Calculated properties

tetragonal Cs2Cu2TiS4 in #132; HSEsol; volume of the conventional unit cell 432.2 Å³; number of formula units Z 2
rhombohedral Sr3Al2O6 in #161; HSE06; unit cell volume (hexagonal axes) 3031 Å³; number of atoms in the cell 198; volume per atom 15.31 Å³
tetragonal SrMgPd2Zn in #119; LDA; unit-cell volume 195.8 Å³; number of atoms in the cell 10; volume per atom 19.58 Å³
orthorhombic ScOF in #59; r2SCAN+D4; unit-cell volume (6 atoms) 69.48 Å³